compound  symmetry  system  method  net spin moment of the cell [μB]  largest spin moment on one atom [μB]
AuScO$_3$  Cmmm  neutral vacancy on the scandium sublattice ($\mathrm{V_{Sc}}$), cell size N$_{atoms}$ = 30  BEEF-vdW  2.943  0.395